Calculated properties

According to DFT-PBEsol, Cu2HgGeS3Se (Cm) has a ΔH_f of -0.32 eV per atom.
According to DFT-r2SCAN, the (103) surface of Nb3W (Immm) has a specific surface energy of 2.78 J/m².
At the DFT-r2SCAN level, the (001) surface of α-Y2Si2O7 (P-1) (ending in O over 2 O) shows a mean surface energy γ of 0.88 J/m², a position of filled surface states above the valence band edge of 0.48 eV, an energy separation of unfilled surface states below the conduction-band bottom of 0.33 eV and an average tensile surface stress (τ_11 + τ_22)/2 of 2.4 N/m.
At the DFT-r2SCAN level, CoNi3Al4 (P4/mmm) shows a density of states at the Fermi energy of 0.39 per eV per atom.
At the DFT-r2SCAN level, Cu2AsSeS2 (Cmc21) shows an abs(C_Q) for As of 100 MHz, a frequency of the uppermost As NQR line of 50.7 MHz, a principal EFG component V_zz at the Se site of 30.9 ×10²¹ V/m², an EFG asymmetry parameter η at the Se site of 0.21, a principal EFG component V_zz at the S site of 12.4 ×10²¹ V/m² and an EFG asymmetry parameter η at the S site of 0.20.
According to r2SCAN with HSE06 band edges, F on S's site in AgZnGaS3 (Cm) (site 2a at 0.5 0 0.7, in the growth that favours it most) has a defect formation energy of the +1 charge state for E_F at the valence band edge of 0.09 eV and a defect formation energy of the -1 charge state for E_F at the valence band edge of 3.15 eV.
According to DFT-r2SCAN, MgZr3Ti2 (P4/mmm) has a ΔH_f of 0.03 eV per atom.
According to DFT-r2SCAN, ZrTiNb14 (Cmmm) has an interband contribution to ε_2 at 3 eV of 18 and an interband contribution to ε_2 at 5 eV of 17.
At the DFT-r2SCAN level, Ag2ZnSiSSe3 (Cm) shows a CBM effective mass of 0.15 m0.
According to DFT-r2SCAN, La4RhZn (F-43m) has an interband contribution to ε_2 at 3 eV of 10 and an interband contribution to ε_2 at 5 eV of 5.6.
At the DFT-r2SCAN level, Ti8CN3 (Cmmm) shows a magnetization M of 0.00 μB per atom.
Experiment gives NbAl3 (I4/mmm) a resistivity of 49 μΩ cm (293 K). According to DFT-PBEsol, niobium trialuminide (P4/mmm) has an ab-plane electron-phonon resistivity at room temperature of 12.54 micro-ohm cm, a phonon resistivity ρ_ph parallel to c at room temperature of 19.36 micro-ohm cm, a dimensionless electron–phonon coupling λ_el-ph of 0.449 and an electron mean free path at room temperature of 8.183 nm.
According to r2SCAN+D3(BJ)-ATM, Ti3AuH3 (Pm-3n) has a N(E) within ~0.4 eV of E_F of 0.458 states/eV per atom.
According to r2SCAN+rVV10, RbNa2YCl6 (R3) has a principal EFG component V_zz at the Rb site of 3.05 ×10²¹ V/m², an EFG asymmetry parameter η at the Rb site of 0.00, an abs(C_Q) for Rb of 9.85 MHz, a frequency of the uppermost Rb NQR line of 4.93 MHz, a principal EFG component V_zz at the Y site of -0.52 ×10²¹ V/m² and an EFG asymmetry parameter η at the Y site of 0.00.
At the MACE-MPA-0 (machine-learned potential) level, a Bi-for-S substitution (site 3 of 3) in CZTS (Pmn21) (substitution level 1/16) shows a substitution energy of 1.85 eV.
At the DFT-PBEsol level, NbNiCuAl (F-43m) shows a lowest zone-center optical phonon frequency (negative if imaginary) of 139.0 cm-1.